First-principles data

* Li3PuO4 (I4/mmm, No. 139): r²SCAN sizes of spin moments (with spin-orbit coupling, Pu) 2.51 μB
* K2NiF4-type Ca2SiO4: r²SCAN energy above hull 153 meV/atom, cohesive energy 6.06 eV/atom, density 3.86 g/cm³ [observed: Ca2SiO4 (II, orthorhombic): density = 3.28 g/cm³ (298 K)]
* Bi2NiTeO8 (Cmmm, No. 65): r2SCAN+U (remark: has imaginary modes; may be too low, without LO-TO splitting) highest phonon frequency 683 cm-1
* Ta4TiN5 (P-6m2, No. 187): r²SCAN volume 10.6 Å³ per atom
* CoPdTe4 (C2/m, No. 12): r2SCAN+rVV10 plasma frequency 4.14 eV, rms Fermi velocity 7.23 ×10⁵ m/s, resistivity times mean free path 22.0 ×10⁻¹⁶ Ω m², lowest plasma frequency 3.26 eV, highest plasma frequency 4.76 eV, resistivity times mean free path along best axis 16.8 ×10⁻¹⁶ Ω m²
* MgZn4O5 (P3m1): r²SCAN mean electron effective mass 0.29 electron masses
* Ta3B4 (Immm), at 300 K: r²SCAN cubic forces at classical thermal displacements percent of harmonic 11, four phonon percent of heat carrying phonons scattering 3, tunnelling percent of conductivity 0.00
* η-AuSn4 (Ccce, No. 68): PBEsol + spin-orbit coupling plasma energy 5.2 eV, root mean square Fermi speed 0.76 ×10⁶ m/s, coupling weighted logarithmic mean phonon energy 7.1 meV, coupling weighted root mean square phonon energy 9.4 meV, lambda times mean square phonon energy 62 meV², phonon energy below which half of lambda lies 6.9 meV